{"compound": "Ni5Ir", "space_group": "P-62m", "method": "DFT-r2SCAN", "volume scaling exponent of the magnetic moment": 0.66, "B [GPa]": 240}
{"compound": "Ba2PdSn", "space_group": "R3m", "method": "r2SCAN+rVV10", "volume scaling exponent of the magnetic moment": -6.41, "B [GPa]": 11.6}